Crystal, Symmetry, Method, Result
Cu₉In₂Ge, "P4/mmm, #123", r2SCAN meta-GGA, cell volume V 159.8 Å³; number of atoms in the cell 12
La₂Ir₂Ga₃Sb₃, "Cm, #8", PET-MAD-S 1.6 (machine-learned potential), volume of the unit cell 456.4 Å³; number of atoms in the cell 20
V₇Rh, "Im3̄m, #229", r2SCAN meta-GGA, volume of the conventional unit cell (Z = 2) 210.8 Å³
W₂Mo, "Fmmm, #69", DFT (PBE), volume of the conventional unit cell 193.0 Å³; number of formula units Z 4
Ta₃ReTc₂, "P3̄m1, #164", r2SCAN meta-GGA, volume of the unit cell (Z = 1) 96.18 Å³
NbMoS₃Se, "P3m1, #156", GFN1-xTB (tight binding), unit cell volume 103.8 Å³; number of atoms in the cell 6; volume per atom 17.30 Å³
trigonal Se, P3221, optB88-vdW, cell volume 78.72 Å³; number of atoms in the cell 3; volume per atom 26.24 Å³
AsSbCl₃I₃, "P3, #143", MACE-MPA-0+D3(BJ) (machine-learned potential), conventional cell volume (8 atoms) 288.2 Å³
ZrIn₂Ga, "I4/mmm, #139", vdW-DF2, cell volume 188.1 Å³; number of formula units Z 2
TiSSe, "P6₃mc, #186", optB88-vdW, unit-cell volume (6 atoms) 129.7 Å³
SrCu2Sn2, P-1, SevenNet-0 (machine-learned potential), volume of the unit cell (Z = 1) 113.5 Å³
LiMoO3F, P21/m, HSE06 hybrid DFT, unit cell volume (Z = 2) 141.4 Å³; volume per atom 11.78 Å³